First-principles data

Au2Sn (I4/mmm) | PET-OMAD-S (machine-learned potential) | unit cell volume (6 atoms) 115.8 Å³